| Formula | Space group | System | Theory | Remark | Number of unpaired electrons in the -2 charge state | Number of unpaired electrons in the -3 charge state |
|---|---|---|---|---|---|---|
| InAlSb2 | R3m | In vacancy | r2SCAN+rVV10 with HSE06 band edges | further charges may be stable | 1 | 0.00 |